DFT results

MnPtGe (P63/mmc)
functional: PET-OMat-S (machine-learned potential)
volume of the conventional unit cell (Z = 2): 92.33 Å³
volume per atom: 15.39 Å³

HfZrTiSe4S2 (Cm)
functional: HSE06+D3(BJ)
cell volume V: 394.8 Å³
number of formula units Z: 2

MnCoRhSi (F-43m)
functional: r²SCAN
volume of the conventional unit cell (Z = 4): 194.7 Å³

SnNi2PtSc4 (R-3m, no. 166)
functional: MACE-MPA-0 (machine-learned potential)
unit cell volume (hexagonal axes): 434.8 Å³
number of atoms in the cell: 24

SnCoNiCuS4 (Pc, no. 7)
functional: r2SCAN+rVV10
unit cell volume (Z = 2): 301.6 Å³

NbVO4 (P-4m2, no. 115)
functional: r²SCAN
volume of the unit cell: 60.02 Å³
number of atoms in the cell: 6

Te2Se (R3m, no. 160)
functional: HSE06+D3
volume of the unit cell (hexagonal axes, 9 atoms): 276.1 Å³
volume per atom: 30.68 Å³

PbNa2S2 (Pbcn, no. 60)
functional: r2SCAN+rVV10
unit cell volume: 490.2 Å³
number of atoms in the cell: 20

ThLiON (R-3m, no. 166)
functional: r²SCAN
volume of the unit cell (hexagonal axes, 24 atoms): 330.2 Å³

cubic Ag2O
functional: r²SCAN
conventional cell volume: 107.4 Å³
number of formula units Z: 2

NaHSe (R3m)
functional: HSE03
volume of the unit cell (hexagonal axes, 9 atoms): 177.5 Å³

B2 RhAl (Pm-3m)
functional: LDA
unit-cell volume: 25.69 Å³
number of atoms in the cell: 2

MnP-type IrSi
functional: rev-vdW-DF2
cell volume V (Z = 4): 114.4 Å³

RuSc6As2 (P-62m, no. 189)
functional: r²SCAN
conventional cell volume: 181.3 Å³
number of formula units Z: 1
volume per atom: 20.15 Å³

GaLuO3 (P63cm, no. 185)
functional: r²SCAN
unit cell volume (Z = 6): 354.0 Å³
volume per atom: 11.80 Å³

TaSnS2Se2 (P-3m1)
functional: rVV10
unit cell volume (6 atoms): 139.1 Å³